{"compound": "NPt48Re12Rh6", "space_group": "C2/m, No. 12", "system": "nonmagnetic calculation", "method": "r2SCAN", "ρ_calc [g/cm^3]": 20.35, "cohesive energy [eV/atom]": 6.05, "density of states at the Fermi energy [per eV per atom]": 0.808}
{"compound": "La4O4S3", "space_group": "Amm2, No. 38", "method": "r2SCAN", "ρ_calc [g/cm^3]": 5.38, "energy relative to competing phases [meV/atom]": 1, "cohesive energy [eV/atom]": 6.41}
{"compound": "Mg3Cr2Si3O12", "space_group": "Ia-3d", "method": "r2SCAN", "ρ_calc [g/cm^3]": 3.85, "energy relative to competing phases [meV/atom]": 51, "cohesive energy [eV/atom]": 5.87, "observed": "density 3.85 g/cm³ (knorringite (garnet))"}
{"compound": "B16Nb16NiRu8", "space_group": "P1, No. 1", "system": "nonmagnetic calculation", "method": "r2SCAN", "ρ_calc [g/cm^3]": 8.58, "cohesive energy [eV/atom]": 6.83, "density of states at the Fermi energy [per eV per atom]": 0.496}
{"compound": "ClHOYb", "space_group": "P63mc, No. 186", "method": "r²SCAN+rVV10", "ρ_calc [g/cm^3]": 6.06, "energy relative to competing phases [meV/atom]": 76, "cohesive energy [eV/atom]": 4.50}
{"compound": "Zn7Hf8VF48", "space_group": "R-3", "method": "PBE0", "ρ_calc [g/cm^3]": 4.50, "energy relative to competing phases [meV/atom]": 0}
{"compound": "Ir2Sn2Sr", "space_group": "P4/nmm, No. 129", "method": "LDA", "ρ_calc [g/cm^3]": 11.06, "energy relative to competing phases [meV/atom]": 15, "density of states at the Fermi energy [per eV per atom]": 0.49}
{"compound": "BaIr2O5", "space_group": "P-1, No. 2", "method": "r2SCAN", "ρ_calc [g/cm^3]": 9.47, "energy relative to competing phases [meV/atom]": 58, "cohesive energy [eV/atom]": 5.25, "density of states at the Fermi energy [per eV per atom]": 0.28}
{"compound": "CaNbO3", "space_group": "R-3c, No. 167", "method": "r2SCAN", "ρ_calc [g/cm^3]": 4.86}
{"compound": "CaGe2O5", "space_group": "Cmce", "method": "r2SCAN", "ρ_calc [g/cm^3]": 5.05, "energy relative to competing phases [meV/atom]": 100, "cohesive energy [eV/atom]": 5.19, "observed": "CaGe2O5 (phase not stated): density 4.86 g/cm³"}
{"compound": "Au6LiTi", "space_group": "Fm-3m, No. 225", "method": "r2SCAN", "ρ_calc [g/cm^3]": 15.13, "cohesive energy [eV/atom]": 3.61, "density of states at the Fermi energy [per eV per atom]": 0.682}
{"compound": "melt-quenched amorphous iron-tantalum-silicon (74 at.% Fe, 10 at.% Ta and 16 at.% Si)", "method": "r2SCAN", "remark": "a learned potential made the glass", "density d [g/cm^3]": 8.50}
{"compound": "BaF6Mo", "space_group": "R-3, No. 148", "method": "r²SCAN+U", "ρ_calc [g/cm^3]": 4.07}
{"compound": "AlCo3Mn2", "space_group": "Cmmm, No. 65", "method": "r2SCAN", "ρ_calc [g/cm^3]": 7.63, "energy relative to competing phases [meV/atom]": 35, "cohesive energy [eV/atom]": 4.30, "density of states at the Fermi energy [per eV per atom]": 0.36}
{"compound": "Ba5Sb2Te", "space_group": "Cmcm, No. 63", "method": "r²SCAN+rVV10", "ρ_calc [g/cm^3]": 5.25, "energy relative to competing phases [meV/atom]": 56, "cohesive energy [eV/atom]": 3.73, "density of states at the Fermi energy [per eV per atom]": 0.67}
{"compound": "glassy antimony-selenium (5 at.% Sb and 95 at.% Se)", "method": "r²SCAN+rVV10", "remark": "a learned potential made the glass", "density d [g/cm^3]": 4.30}
{"compound": "CdTa2O6", "space_group": "P42/mnm", "method": "r2SCAN", "ρ_calc [g/cm^3]": 8.48, "energy relative to competing phases [meV/atom]": 21, "cohesive energy [eV/atom]": 6.51}
{"compound": "CdHgMgTe3", "space_group": "P3m1, No. 156", "method": "r2SCAN", "ρ_calc [g/cm^3]": 5.719, "⟨d_NN⟩ [angstrom]": 2.821, "lattice parameter along the a axis [angstrom]": 4.624, "c-axis length [angstrom]": 22.58, "avg. NN distance at the Te site (4 neighbors) [angstrom]": 2.829}
{"compound": "glassy Al19Hf19O53.4N8.7", "method": "r²SCAN+rVV10", "remark": "a learned potential made the glass", "volumetric mass density [g/cm^3]": 7.039, "elastic modulus (E) [GPa]": 168.787, "avg. CN of cations": 5.444, "average bond length [angstrom]": 1.996, "formation energy per atom (E_form) [eV/atom]": -3.188}
{"compound": "amorphous Hf57Si23Ti13Al7 oxide", "method": "r²SCAN+rVV10", "remark": "a learned potential made the glass", "volumetric mass density [g/cm^3]": 6.585, "elastic modulus (E) [GPa]": 106.912, "avg. CN of cations": 5.458, "average bond length [angstrom]": 1.978, "formation energy per atom (E_form) [eV/atom]": -3.429}
{"compound": "Al2Ga2Sr", "space_group": "I4/mmm, No. 139", "method": "r2SCAN", "ρ_calc [g/cm^3]": 4.46, "energy relative to competing phases [meV/atom]": -33, "cohesive energy [eV/atom]": 3.37, "density of states at the Fermi energy [per eV per atom]": 0.27}
{"compound": "amorphous Zr73Co27", "method": "r2SCAN", "remark": "a learned potential made the glass", "density d [g/cm^3]": 7.02}
{"compound": "glassy Hf24.6La13.9O44.3N17.2", "method": "r²SCAN+rVV10", "remark": "a learned potential made the glass", "volumetric mass density [g/cm^3]": 8.309, "elastic modulus (E) [GPa]": 113.582, "avg. CN of cations": 6.123, "average bond length [angstrom]": 2.285, "formation energy per atom (E_form) [eV/atom]": -3.137}
{"compound": "GeMn5Si2", "space_group": "Cmcm, No. 63", "method": "r2SCAN", "ρ_calc [g/cm^3]": 6.42, "energy relative to competing phases [meV/atom]": 4, "cohesive energy [eV/atom]": 3.98, "density of states at the Fermi energy [per eV per atom]": 0.33}